DFT results

Compound & Symmetry & Method & D(E) averaged from about 0.2 eV below to about 0.2 eV above E_F [states/eV per atom] \\
\hline
ZrSeTe & P-3m1 & rVV10 & 0.284 \\